{"compound": "La2CoFeO6", "space_group": "R-3", "system": "at 600 K", "method": "r²SCAN+U", "lattice thermal conductivity [W/(m K)]": 1.8, "isotopically pure lattice thermal conductivity [W/(m K)]": 1.8, "lattice thermal conductivity in 100 nm grains [W/(m K)]": 1.7, "lattice thermal diffusivity [mm²/s]": 0.54, "isochoric heat capacity [MJ/(m³ K)]": 3.36, "heat capacity weighted anharmonic linewidth percent of frequency": 6.7}